Within r2SCAN + SOC, free carriers (electrons) in beta-MoGe2 (remark: The undoped crystal's own electrons and holes change the coefficient by 10 μV/K or more up to 10²¹ per cm³ at 300 K, up to 10²¹ at 600 K and up to 10²¹ at 900 K, and the second set's often at heavier doping and lower temperature too. Those values hang on the overlap, and on giving electrons and holes the same relaxation time. HSE06 gives these bands no gap) is found to have a maximum power factor per unit relaxation time (PF/τ) at 300 K of 15 ×10¹⁰ W/(m K² s), a maximum power factor per unit relaxation time (PF/τ) at 600 K of 34 ×10¹⁰ W/(m K² s) and a maximum power factor per unit relaxation time (PF/τ) at 900 K of 49 ×10¹⁰ W/(m K² s).

Sr4Hf3SnO12 (strontium hafnium tin oxide) [P-1] was studied in r2SCAN, where its energy above the convex hull equals 0.0 meV per atom, its E_coh equals 6.55 eV per atom, its density ρ equals 7.33 g/cm^3 and its formation energy with SOC equals -3.363 eV per atom.

Within r2SCAN+U+rVV10, LiTiCl4 (lithium titanium chloride) [P2/m] is found to have a T_ord (mean field) of 42 K, a ΘCW of -46 K, a magnon bandwidth of 21 meV, a maximum spin-wave velocity of 11 km s⁻¹ and a smallest spin wave velocity of 0.68 km s⁻¹.

The (010) surface plane of Ta3W2Os intermetallic [Cmmm] was studied in r2SCAN, where its vacuum work function equals 4.68 eV.

Within HSE06 + SOC, free carriers (electrons) in rhombohedral Bi2Se3 [R-3m] is found to have a S (300 K, doping 1e+18 cm⁻³) of -191 μV K⁻¹, a S (300 K, doping 1e+19 cm⁻³) of -84 μV K⁻¹ and a S (300 K, doping 1e+20 cm⁻³) of -40 μV K⁻¹.

Er2Cr2C3 (erbium chromium carbide) [C2/m] was studied in r2SCAN, where its enthalpy of formation equals -0.39 eV per atom.

Within HSE06+D3, TaWReSe6 [P1] is found to have a calculated min. direct gap of 1.49 eV, a calculated band-gap energy (incl. SOC) of 1.19 eV, a density ρ of 9.86 g/cm^3 and an energy above the convex hull of competing phases of -47 meV per atom.

Sm on Tb's site in Tb3CuSiSe7 [P63] (in the growth that favours it most) was studied in r2SCAN with HSE06 band edges, where its defect formation energy of the 0 charge state for EF at the valence band edge equals 0.02 eV.

MgGa2Te2Se2 [P1] was studied in r2SCAN+rVV10 shifted to the HSE06 gap, where its calculated E_onset − Eg equals 0.11 eV, its E_onset (direct absorption, α = 10/μm) equals 2.95 eV, its absorption coefficient at 589 nm from direct transitions equals 0.00 per μm and its limiting efficiency of a 0.5-micrometre-thick solar cell based on the direct absorption spectrum equals 10.6 %.

Cu6Sn5 [C2/c] was studied in r2SCAN, where its density ρ equals 8.33 g/cm^3, its energy above the convex hull of competing phases equals 18 meV per atom, its E_coh equals 3.57 eV per atom and its density of states at the Fermi energy equals 0.30 per eV per atom. In the lab, Cu6Sn5 (NiAs type, P63/mmc) shows a density of 8.28 g/cm³.

Within r2SCAN, the (001) surface plane of AgCd2AlS4 (silver cadmium aluminum sulfide) [I-42m] (terminated by half a plane of Cd over 2 S, from the bulk band edges) is found to have a surface electron affinity of 3.95 eV.

C14H9IN4O2 [P21] was studied in r2SCAN+rVV10, where its enthalpy of formation equals 0.07 eV per atom.

Within HSE06, CsNd2CuSe3S [Cmcm] is found to have an enthalpy of formation of -1.73 eV per atom.

Within r2SCAN+rVV10, Zn2(TeO3)Cl2 [Pccn] is found to have a 3d orbital population per Zn atom (occupied states) of 9.9, an occupied Zn 3d band center relative to the valence band maximum of -4.55 eV, a 5s orbital population per Te atom (occupied states) of 1.4, an occupied Te 5s band center relative to the valence band maximum of -8.22 eV, a 5p orbital population per Te atom (occupied states) of 1.9 and an occupied Te 5p band center relative to the valence band maximum of -4.12 eV.

W4Ru6NiPt intermetallic [P1] was studied in r2SCAN+rVV10, where its volume per atom equals 14.2 Å3/atom.

GaAlTe3 [Cc] was studied in r2SCAN + SOC (remark: The undoped crystal's own electrons and holes change the coefficient by 10 μV/K or more up to 10¹⁸ per cm³ at 900 K, and the second set's often at heavier doping and lower temperature too. Those values hang on the gap, and on giving electrons and holes the same relaxation time. r2SCAN usually makes a gap too narrow. HSE06 gives these bands a gap of 1.23 eV), where its intrinsic thermopower along the most conductive direction at 600 K equals -159 μV K⁻¹, its intrinsic thermopower along the most conductive direction at 900 K equals -198 μV K⁻¹, its undoped Seebeck coefficient along the second-best conducting direction at 600 K equals -512 μV K⁻¹, its undoped Seebeck coefficient along the second-best conducting direction at 900 K equals -320 μV K⁻¹, its 600 K undoped thermopower along the axis of third-highest σ equals -333 μV K⁻¹ and its 900 K undoped thermopower along the axis of third-highest σ equals -263 μV K⁻¹.

A neutral As-on-Al antisite (next to 6 As) in Al2PAs [R-3m] (32-atom cell) was studied in rMS-RPBEl, where its near-Fermi-level density of states (DOS, window half-width ≈ 0.4 eV) equals 0.277 states/eV per atom.

PaCuGe [P-6m2] was studied in r2SCAN, where its calculated band gap equals 0.00 eV.

Within r2SCAN, Eu2GaO3F [P4/nmm] is found to have a 5d orbital population per Eu atom (occupied states) of 0.8, an EF-referenced center of mass of the occupied Eu 5d partial DOS of -6.23 eV, a 4f orbital population per Eu atom (occupied states) of 6.9, an EF-referenced center of mass of the occupied Eu 4f partial DOS of -0.21 eV, a 4s orbital population per Ga atom (occupied states) of 0.5 and an EF-referenced center of mass of the occupied Ga 4s partial DOS of -9.55 eV.

In2NpSbO8 [Cmmm] was studied in r2SCAN, where its absolute local spin moment on Np including SOC equals 1.65 μ_B.

K2PuNb3O12 (potassium plutonium niobium oxide) [R-3m] was studied in r2SCAN, where its effective mass of holes in the a–b plane equals 4.5 mₑ and its m*h,∥c equals 2.2 mₑ.

ZnGeAs2 [P-4m2] was studied in r2SCAN, where its reflectance at 450 nm equals 35 %, its reflectance at 550 nm equals 33 %, its reflectance at 633 nm equals 33 % and its reflectance at 650 nm equals 33 %.

Within r2SCAN+rVV10, KCmCl4 [P-1] is found to have an electron DOS mass mde of 30 mₑ, an electron effective density of states (Nc) at 300 K of 4.1e+21 cm⁻³, a spacing of the two lowest conduction bands in the spin channel of the CBM of 0.04 eV, a hole mass of 7.4 mₑ, a hole density-of-states effective mass of 9.3 mₑ and a valence band effective density of states Nv at 300 K of 7.1e+20 cm⁻³.

Ca2Cu3ZnP4 (calcium copper zinc phosphide) [P-4m2] was studied in r2SCAN, where its wavelength at the reflectance minimum equals 630 nm and its reflectance at the dip equals 32 %.